First-principles data

When interstitial Zn in rhombohedral Zn<sub>4</sub>TeSe<sub>3</sub> [R3m, No. 160] is calculated with r2SCAN+rVV10, the binding energy (BE) of one additional Zn atom is -2.55 eV, the single-Zn insertion potential is -1.28 V, the relaxation volume of one Zn interstitial is 17.4 Å3 and the change in total magnetic moment of the cell on adding one Zn atom is 0.00 μB.